Simulation summary

With DFT-PBEsol, we obtain for rhombohedral B₂AsBi [R3m, No. 160] a C44 of 73.73 GPa, a Hill-averaged Poisson ratio of 0.185, a longitudinal sound speed in the polycrystalline material of 5.316 km/s, an aggregate shear-wave velocity VS of 3.304 km/s and a θD from the mean sound velocity of 423.2 K.
Calculations on rhombohedral Rb₃NaNp₃S₈ [R-3m, No. 166] with r²SCAN+rVV10 yield an average volume per atom of 28.8 A^3/atom.
With r²SCAN+U+rVV10, we obtain for Rb2HgMnBr6 [C2/m] an electron occupation of the 4p subshell per rubidium atom of 6.0, a rubidium 4p band centre (filled states only, valence band top at zero) of -9.87 eV, an electron occupation of the 5d subshell per mercury atom of 10, a mercury 5d band centre (filled states only, valence band top at zero) of -6.26 eV, an electron occupation of the 3d subshell per manganese atom of 5.2 and a manganese 3d band centre (filled states only, valence band top at zero) of -3.61 eV.
Calculations on rhombohedral In₂HfBr₆ [R-3, No. 148] with r²SCAN+rVV10 yield an electron occupation of the 5s subshell per indium atom of 2.0, an indium 5s band centre (filled states only, valence band top at zero) of -2.10 eV, an electron occupation of the 5p subshell per indium atom of 0.8, an electron occupation of the 5d subshell per hafnium atom of 2.5, an electron occupation of the 4p subshell per bromine atom of 5.3 and a bromine 4p band centre (filled states only, valence band top at zero) of -2.22 eV.
Calculations on tetragonal Fr₂MnCl₄ [I4/mmm, No. 139] with r²SCAN+U+rVV10 yield a Néel point of 38 K, a magnetic transition temperature from mean-field theory (MFT) of 93 K, a TCW of -100 K, a spin-wave bandwidth of 9.6 meV and a spin-wave velocity along the fastest direction of 5.3 km/s.
With PBEsol0, we obtain for cubic ZrAuAl [F-43m, No. 216] (remark: without LO-TO splitting) a highest-frequency Γ mode without LO–TO splitting of 270 1/cm.
With r²SCAN+rVV10 shifted to the HSE06 gap, we obtain for rhombohedral Fr₆SnCl₈ [R-3, No. 148] an optical absorption edge at 1 μm⁻¹ (direct transitions only) of 4.58 eV, a computed optical absorption onset relative to Eg of 0.05 eV, an optical absorption edge at 10 μm⁻¹ (direct transitions only) of 4.69 eV, a coefficient of direct absorption for 589 nm light of 0.00 per μm and an ideal PCE at 0.5 μm absorber thickness (direct transitions only) of 0.0 %.
With DFT-r2SCAN, we obtain for tetragonal LaNiAsO [P4/nmm, No. 129] a nearest-neighbour Ni–As distance of 2.33 angstrom and a nearest-neighbour La–O distance of 2.38 angstrom.
With vdW-DF3-opt1, we obtain for L12 Pd3Sn [Pm-3m] (+3% biaxial strain in the (110) plane, other dimensions held) a minimum optical phonon frequency ω_min at the Γ point (imaginary modes negative) of 89.68 1/cm.
Calculations on orthorhombic Sc₆Pt₅Ag [Immm, No. 71] with DFT-r2SCAN yield a K0 of 139 GPa.
Calculations on Ca3PuTe4 [P4/mmm] with r²SCAN+rVV10 yield a Ca 3d projected DOS at the Fermi level (states/eV per Ca atom) of 0.078, a Pu 6d projected DOS at the Fermi level (states/eV per Pu atom) of 0.27, a Pu 5f projected DOS at the Fermi level (states/eV per Pu atom) of 0.99, a Te 5s projected DOS at the Fermi level (states/eV per Te atom) of 0.00 and a Te 5p projected DOS at the Fermi level (states/eV per Te atom) of 0.014.
Calculations on Pd2AuIn4 [C2/m] (+4.5% shear strain between [010] and [001]) with MACE-MPA-0 (machine-learned potential) yield a strain energy Es of 3.310 meV/atom and a shear stress of 1.045 GPa.
Calculations on monoclinic Na₃Y₂PuTe₆ [C2/m, No. 12] with r²SCAN+rVV10 yield a largest on-site spin moment (sphere-integrated) of 4.96 Bohr magnetons.
Calculations on monoclinic K₃NaNp₂Se₆ [C2/m, No. 12] with r²SCAN+rVV10 shifted to the HSE06 gap yield a computed optical absorption onset relative to Eg of 0.13 eV, an optical absorption edge at 10 μm⁻¹ (direct transitions only) of 2.98 eV, a coefficient of direct absorption for 589 nm light of 0.00 per μm and an ideal PCE at 0.5 μm absorber thickness (direct transitions only) of 13.1 %.
Calculations on rhombohedral Ti₂Co₃Sn₂ [R3m, No. 160] with DFT-r2SCAN yield a modulus of rigidity (G) of 72.7 GPa, a Young modulus of 188 GPa, a Poisson's ratio σ of 0.29, a mass per unit volume of 7.98 g/cc, a bulk modulus (K) of 150 GPa and a universal anisotropy factor AU of 0.10.
Calculations on monoclinic Sc₂GeO₅ [C2/c, No. 15] (-1% uniaxial deformation along [010]) with r²SCAN+rVV10 yield a computed direct band gap of 4.989 eV.
Calculations on Bi2SF4 [C2/m] with r²SCAN+rVV10 yield an average volume per atom of 16.1 A^3/atom.
With DFT-r2SCAN, we obtain for monoclinic Mg₂(AsO₄)F [Cc, No. 9] an electron effective mass at 13° from c* of 0.44 mₑ, an electron mass parallel to the b-axis of 0.48 mₑ and an electron effective mass in a direction tilted 13 degrees from the a axis of 0.49 mₑ.
Calculations on monoclinic Bi₂AsS₂ [C2/m, No. 12] with r²SCAN+rVV10 and r²SCAN yield a Frohlich coupling strength for holes of 0.571, an Eb (hole polaron) of 12 meV, a m* (hole polaron) of 0.29 mₑ and an average longitudinal optical (LO) phonon energy of 21 meV.
Calculations on a dilute O solute on B's site in hP12-WB2 [P63/mmc] with DFT-r2SCAN yield a ΔH_soln (at solute saturation) of 4.67 eV and a volume change of 5.6 Å³ per solute atom.
Calculations on Zr3InN [C2/m] with DFT-r2SCAN yield an electron occupation of the 2p subshell per nitrogen atom of 4.0 and a DOS-weighted average of E − EF over occupied N 2p states of -4.99 eV.
With r²SCAN+rVV10, we obtain for orthorhombic Sr₂HfSe₄ [Pbam, No. 55] an average volume per atom of 27.9 A^3/atom.
With r²SCAN+rVV10, we obtain for tetragonal RbCaAs [P4/nmm, No. 129] a stiffness coefficient c11 of 50.3 GPa, a stiffness coefficient c12 of 5.9 GPa, a stiffness coefficient c13 of 16.8 GPa, a stiffness coefficient c33 of 39.6 GPa, a stiffness coefficient c44 of 6.8 GPa and a stiffness coefficient c66 of 20.8 GPa.
Calculations on monoclinic Rb₃La₂NdS₆ [C2/m, No. 12] with r²SCAN+rVV10 (remark: 4f levels left out) yield a distance to the convex hull of 1 meV/atom and a mass per unit volume of 4.03 g/cc.